Simulation summary

Calculations on the (101) face of La2Sc2O5 in Imma with r²SCAN yield a surface energy of 1.1 J/m².